Computed values

CsCdAsSe3 (P21/c), Ge on As's site, in the growth that favours it most
functional: r2SCAN+rVV10 with HSE06 band edges
formation energy with Fermi level in mid gap: 0.69 eV

MgZn3O4 (Pmn2_1), substitutional Li on the Mg site (Li_Mg), Δμ at the growth limit of lowest defect ΔH_f
functional: r2SCAN with HSE06 band edges
remark: further charges may be stable
formation energy with Fermi level in mid gap: 0.69 eV

Li6NBr3 (Ibca), N vacancy (V_N), 8b site (0.25, 0.25, 0.25), under growth conditions most favorable to the defect
functional: r2SCAN with HSE06 band edges
remark: further charges may be stable
formation energy with Fermi level in mid gap: 0.59 eV

La3SbS6 (Cmc2_1), S vacancy (V_S), 8b site (0.16, 0.24, 0.78), under growth conditions most favorable to the defect
functional: r2SCAN+rVV10 with HSE06 band edges
remark: further charges may be stable
formation energy with Fermi level in mid gap: 1.73 eV

Tb3CuSnS7 (#173), antisite Sn on the Tb sublattice, in the growth environment that most promotes this defect
functional: r2SCAN with HSE06 band edges
formation energy with Fermi level in mid gap: 0.57 eV

Cu2InGaO4 (P-3m1), In-on-Ga antisite defect (In_Ga), Δμ at the growth limit of lowest defect ΔH_f
functional: r2SCAN with HSE06 band edges
remark: Its formation energy is below zero at every Fermi level, so either the crystal takes up this defect in bulk, or a competing phase that would limit it isn't listed
formation energy with Fermi level in mid gap: -0.30 eV

delta-strontium metasilicate, substitutional P on the Si site (P_Si), 2i site at (0.27, 0.77, 0.98), under the growth conditions most favorable for the defect
functional: r2SCAN with HSE06 band edges
formation energy with Fermi level in mid gap: 0.19 eV

YOF (yttrium oxyfluoride) (P2_1/c), O self-interstitial (O_i), Δμ at the growth limit of lowest defect ΔH_f
functional: r2SCAN with HSE06 band edges
formation energy with Fermi level in mid gap: 0.07 eV

HgCdTe2 (Pmn2_1), interstitial H (H_i), Δμ at the growth limit of lowest defect ΔH_f
functional: r2SCAN+rVV10 with HSE06 band edges
formation energy with Fermi level in mid gap: 1.41 eV

Sc3GaO6 (R-3), O self-interstitial (O_i), Δμ at the growth limit of lowest defect ΔH_f
functional: r2SCAN with HSE06 band edges
remark: further charges may be stable
formation energy with Fermi level in mid gap: 1.84 eV

Zn2GeSiP4 (I-4), substitutional Al on the Si site (Al_Si), Δμ at the growth limit of lowest defect ΔH_f
functional: r2SCAN with HSE06 band edges
formation energy with Fermi level in mid gap: 0.09 eV

CaZnO2 (Pna2_1), substitutional Al on the Zn site (Al_Zn), Δμ at the growth limit of lowest defect ΔH_f
functional: r2SCAN with HSE06 band edges
formation energy with Fermi level in mid gap: -0.98 eV

LaInS3 (Pnma), substitutional Mg on the La site (Mg_La), Δμ at the growth limit of lowest defect ΔH_f
functional: r2SCAN with HSE06 band edges
formation energy with Fermi level in mid gap: 1.22 eV

BiRuSe (P2_1/c), substitutional N on the Se site (N_Se), Δμ at the growth limit of lowest defect ΔH_f
functional: r2SCAN with HSE06 band edges
formation energy with Fermi level in mid gap: 3.45 eV

HgCdTeSe (R3m), Te-on-Se antisite defect (Te_Se), Δμ at the growth limit of lowest defect ΔH_f
functional: r2SCAN+rVV10 with HSE06 band edges
remark: Its formation energy is below zero at every Fermi level, so either the crystal takes up this defect in bulk, or a competing phase that would limit it isn't listed
formation energy with Fermi level in mid gap: -0.22 eV

K6Na3GaSb4 (P63/mmc), K vacancy, in the growth that favours it most
functional: r2SCAN+rVV10 with HSE06 band edges
remark: further charges may be stable
formation energy with Fermi level in mid gap: 0.56 eV

CaCu2S2 (P-3m1), substitutional Li on the Ca site (Li_Ca), Δμ at the growth limit of lowest defect ΔH_f
functional: r2SCAN with HSE06 band edges
formation energy with Fermi level in mid gap: -0.63 eV

wollastonite-type calcium metagermanate, O self-interstitial (O_i), Δμ at the growth limit of lowest defect ΔH_f
functional: r2SCAN with HSE06 band edges
formation energy with Fermi level in mid gap: 2.11 eV

Ag2CdSiSe4 (I-42m), substitutional N on the Se site (N_Se), Δμ at the growth limit of lowest defect ΔH_f
functional: r2SCAN+rVV10 with HSE06 band edges
remark: further charges may be stable
formation energy with Fermi level in mid gap: 2.84 eV

AgPtO2 (P2/m), substitutional N on the O site (N_O), site 2m at 0.27 0 0.37, in equilibrium with the phases into which the crystal would decompose
functional: r2SCAN with HSE06 band edges
remark: further charges may be stable
formation energy with Fermi level in mid gap: 2.76 eV

grossular (Ca3Al2Si3O12), substitutional Pr on the Ca site (Pr_Ca), Δμ at the growth limit of lowest defect ΔH_f
functional: r2SCAN with HSE06 band edges
formation energy with Fermi level in mid gap: -0.26 eV

HgRh2Se4 (Fd-3m), Se vacancy (V_Se), Δμ at the growth limit of lowest defect ΔH_f
functional: r2SCAN with HSE06 band edges
remark: further charges may be stable
formation energy with Fermi level in mid gap: 0.85 eV

SrWON2 (P1), substitutional C on the N site (C_N), 1a site at x = 1.0, y = 0.03, z = 0.5, in equilibrium with the competing phases the host would decompose into
functional: r2SCAN with HSE06 band edges
formation energy with Fermi level in mid gap: 3.19 eV

M-type terbium tantalate, substitutional Pr on the Tb site (Pr_Tb), Δμ at the growth limit of lowest defect ΔH_f
functional: r2SCAN with HSE06 band edges
formation energy with Fermi level in mid gap: 0.13 eV

NbSeCl3 (P2/c), substitutional F on the Cl site (F_Cl), 4g position, fractional coordinates 0.16, 0.18, 0.54, growth environment where the defect forms most readily
functional: r2SCAN+rVV10 with HSE06 band edges
formation energy with Fermi level in mid gap: 0.40 eV

InSiP3 (Pnma), substitutional S on the P site (S_P), 4c site (0.13, 0.25, 0.1), most favorable growth conditions for this defect
functional: r2SCAN with HSE06 band edges
formation energy with Fermi level in mid gap: 0.71 eV

NaSi (sodium silicide) (C2/c), substitutional Al on the Si site (Al_Si), at (0.1, 0.46, 0.86), Wyckoff 8f, defect E_form minimized over allowed chemical potentials
functional: r2SCAN with HSE06 band edges
remark: further charges may be stable
formation energy with Fermi level in mid gap: 1.02 eV

CsGaSe3 (P21/c), Sb on Se's site, site 4e at 0.05 0.68 0.86, in the growth that favours it most
functional: r2SCAN+rVV10 with HSE06 band edges
remark: further charges may be stable
formation energy with Fermi level in mid gap: 1.44 eV

stannite Cu2CdGeTe4, substitutional N on the Te site (N_Te), Δμ at the growth limit of lowest defect ΔH_f
functional: r2SCAN+rVV10 with HSE06 band edges
formation energy with Fermi level in mid gap: 2.81 eV

Au2O3 (gold(III) oxide) (Fdd2), substitutional Fe on the Au site (Fe_Au), atomic chemical potentials pinned by the products of host decomposition
functional: r2SCAN with HSE06 band edges
formation energy with Fermi level in mid gap: 1.19 eV

MgScGaO4 (Imma), O vacancy, site 8h at 0 0.01 0.25, in the growth that favours it most
functional: r2SCAN with HSE06 band edges
remark: further charges may be stable
formation energy with Fermi level in mid gap: 0.95 eV

Cu2MoO4 (Fddd), substitutional N on the O site (N_O), Δμ at the growth limit of lowest defect ΔH_f
functional: r2SCAN with HSE06 band edges
formation energy with Fermi level in mid gap: 2.32 eV